Within PET-OMat-S (machine-learned potential), tetragonal Mo2Ni11PdZn2 in I4/mmm, #139 is found to have a cell volume of 380.8 Å³ and a number of atoms in the cell of 32.
Within r2SCAN meta-GGA, tetragonal BePbN2 in I-42d, #122 is found to have a cell volume (16 atoms) of 190.0 Å³ and a volume per atom of 11.87 Å³.
Within DFT (PBEsol), monoclinic AlB3N3P in Cm, #8 is found to have a cell volume of 158.0 Å³ and a number of formula units Z of 2.
MnGeP2 chalcopyrite was studied in r²SCAN+rVV10, where its cell volume equals 325.8 Å³ and its number of atoms in the cell equals 16.
orthorhombic Fe2CoPd in Pmmm, #47 was studied in PET-OMat-S (machine-learned potential), where its cell volume equals 51.02 Å³, its number of atoms in the cell equals 4 and its volume per atom equals 12.75 Å³.
orthorhombic MoNiCuIr in Pmmm, #47 was studied in PET-OMat-S (machine-learned potential), where its cell volume (4 atoms) equals 52.87 Å³.
tetragonal Ti4IrAg in P4/mmm, #123 was studied in MS0, where its cell volume (Z = 1) equals 97.39 Å³ and its volume per atom equals 16.23 Å³.
Within PET-OMAD-S (machine-learned potential), rhombohedral NiAg in R-3m, #166 is found to have a cell volume (hexagonal axes, Z = 3) of 81.19 Å³.
hexagonal close-packed Ir was studied in GFN1-xTB (tight binding), where its cell volume equals 30.83 Å³ and its number of atoms in the cell equals 2.
Within vdW-DF2, SrRu2Si2 in I4/mmm is found to have a cell volume (10 atoms) of 200.3 Å³.
MgZr3As in Pm-3m was studied in AM05, where its cell volume (5 atoms) equals 124.3 Å³.
Within r2SCAN meta-GGA, monoclinic WO2 is found to have a cell volume (Z = 4) of 133.1 Å³.
Within r²SCAN+rVV10, orthorhombic ScInTe3 in Cmc21, #36 is found to have a cell volume (Z = 4) of 660.2 Å³.
Within SevenNet-0 (machine-learned potential), trigonal Hf2N2Se in P-3m1, #164 is found to have a cell volume (5 atoms) of 75.44 Å³.
Within r²SCAN+D3(BJ)-ATM, NaCl-type YbSe is found to have a cell volume (Z = 4) of 194.3 Å³.
rhombohedral Fe5Mn3Pt2 in R-3m, #166 was studied in PET-OMat-S (machine-learned potential), where its cell volume (hexagonal axes) equals 366.4 Å³ and its number of atoms in the cell equals 30.
Within PET-OMat-S (machine-learned potential), Sn2GeSeTe2 in P-3m1 is found to have a cell volume (Z = 1) of 174.9 Å³.
In3Se4 in R-3m was studied in rVV10, where its cell volume (hexagonal axes, 21 atoms) equals 555.8 Å³.
monoclinic Hf5Pt3Si8 in Pm, #6 was studied in DFT (PBEsol), where its cell volume equals 255.7 Å³, its number of formula units Z equals 1 and its volume per atom equals 15.98 Å³.
Within PET-OMat-S (machine-learned potential), Mg5S4Se in I4/mmm is found to have a cell volume of 369.4 Å³ and a number of atoms in the cell of 20.
trigonal NbMoSSe3 in P3m1, #156 was studied in rev-vdW-DF2, where its cell volume equals 124.8 Å³ and its number of formula units Z equals 1.
Within DFT (PBEsol), CoAg2Cu2 in I4/mmm is found to have a cell volume of 133.0 Å³ and a number of atoms in the cell of 10.
orthorhombic PaCo5P2 in Immm, #71 was studied in r2SCAN meta-GGA, where its cell volume (Z = 2) equals 196.6 Å³.
monoclinic Ti4Sn2O9 in C2, #5 was studied in r2SCAN meta-GGA, where its cell volume equals 431.1 Å³, its number of atoms in the cell equals 30 and its volume per atom equals 14.37 Å³.